Calculated properties

| crystal | symmetry | functional | cell volume V [Å³] | number of formula units Z |
|---|---|---|---|---|
| BaYCuSe3 | Cmcm | HSE06 hybrid DFT | 624.0 | 4 |